Computed values

At the r²SCAN level, CoNiSi<sub>4</sub> (space group P4/mmm, no. 123) shows a ħω_p of 5.8 eV, a root-mean-square Fermi velocity of 0.98 ×10⁶ m/s, a N_↑(E<sub>F</sub>) + N_↓(E<sub>F</sub>) of 0.17 per eV per atom, an electron-phonon coupling parameter λ<sub>ep</sub> of 0.22, an electron-phonon coupling parameter for transport of 0.21 and a phonon energy ħω where cumulative λ<sub>tr</sub>(ω) reaches λ<sub>tr</sub>/2 of 37 meV.